Task: estimate the DFT-r2SCAN result for LaNiPdAl (P-3m1).
Answer: formation enthalpy -0.7 eV/atom

Task: estimate the DFT-r2SCAN result for tetragonal SrHfRh2 (P4/mmm).
Answer: lightness in the CIE L*a*b* color space 73, a* value 2, CIELAB yellow-blue coordinate b* 5 and colour coordinate C* (CIELAB) 5

Task: estimate the r2SCAN+U result for tetragonal EuAl4 (I4/mmm).
Answer: avg. spin mag. moment per Eu (own + induced) 7.08 μ_B

Q: What does DFT-r2SCAN give for Y3SbO7 (P-1) (at 300 K)?
A: The 50% quantile of the κL-weighted phonon frequency distribution for a 100 nm grain size is 72 cm^-1 and the 90% quantile of the κL-weighted phonon frequency distribution for a 100 nm grain size is 275 cm^-1.